Computed values

We ran r²SCAN+rVV10 on monoclinic CoGe2 (space group C2/m) and found that its unit cell volume is 169.4 Å³ and its number of formula units Z is 4.
We ran SevenNet-0 (machine-learned potential) on tetragonal CuAl3 (space group P4/mmm) and found that its unit cell volume is 60.00 Å³ and its number of formula units Z is 1.
We ran LDA on Ca2Zn5Al2 (space group P4/mmm) and found that its unit cell volume is 159.0 Å³ and its number of formula units Z is 1.
We ran PET-OMAD-S+D3(BJ) (machine-learned potential) on monoclinic BiSbTe3 (space group P2/m) and found that its unit cell volume (Z = 2) is 305.8 Å³.
We ran r²SCAN on trigonal Nb3Ta2Mo4 (space group P-3m1) and found that its unit cell volume (9 atoms) is 151.1 Å³ and its volume per atom is 16.79 Å³.
When monoclinic Bi3InTe6 (space group Cm) is calculated with r²SCAN+rVV10, the unit cell volume (Z = 2) is 682.4 Å³.
We ran r²SCAN+rVV10 on hexagonal BaHfAs2 (space group P63/mmc) and found that its unit cell volume is 208.2 Å³ and its number of atoms in the cell is 8.
We ran HSE06 on tetragonal Mg3N2 (space group P42/nmc) and found that its unit cell volume (Z = 2) is 127.4 Å³ and its volume per atom is 12.74 Å³.
We ran r²SCAN on cubic Ba6HfO8 (space group Fm-3m) and found that its unit cell volume is 1243 Å³ and its number of atoms in the cell is 60.
When hexagonal CoTe (space group P63/mmc) is calculated with LDA, the unit cell volume (4 atoms) is 67.16 Å³.
When monoclinic Nb2HgCl6 (space group C2/m) is calculated with r²SCAN+D3(BJ)+SOC, the unit cell volume (Z = 2) is 426.1 Å³.
When triclinic MnVOF5·4H2O (space group P1) is calculated with HSE06+D3, the unit cell volume is 360.0 Å³, the number of atoms in the cell is 40 and the volume per atom is 9.000 Å³.